First-principles data

derived from G0W0@r2SCAN (with r2SCAN's spin-orbit coupling added) gives BaMgBiH (P3m1, #156) a computed abs(E_g(G0W0+SOC) − 1.7 eV) of 0.24 eV.
r2SCAN meta-GGA gives Ti2MnFeCo4 (R3m, #160) a formation enthalpy of -0.25 eV atom⁻¹.
HSE06 hybrid DFT gives CdCrS2 (I2_12_12_1, #24) a computed min. direct gap of 1.62 eV.
r2SCAN+rVV10 predicts that Pd6AuBi (Fm-3m, #225) has a mean atomic volume of 16.1 Å³/atom.